Computed values

r2SCAN meta-GGA gives SrMg<sub>2</sub>Ga [Cmcm, No. 63] a bulk modulus of 34 GPa.